Computed values

Compound, Symmetry, Method, Result
Ba3NpZr2O9, P-3m1, r2SCAN, energy above the convex hull 18 meV per atom; cohesive energy E_c 6.68 eV/atom; density ρ 6.89 g/cm^3; spin-orbit-corrected formation energy per atom -3.516 eV/atom
SrCu(SeO4)2, P-1, r²SCAN+U, energy above the convex hull 64 meV per atom; density ρ 4.70 g/cm^3
MgMnN2, R-3m, r2SCAN, energy above the convex hull 0.0 meV per atom; cohesive energy E_c 4.48 eV/atom; density ρ 4.92 g/cm^3
La3BeCrS7, P63, r2SCAN, energy above the convex hull 25 meV per atom; cohesive energy E_c 5.29 eV/atom; density ρ 4.34 g/cm^3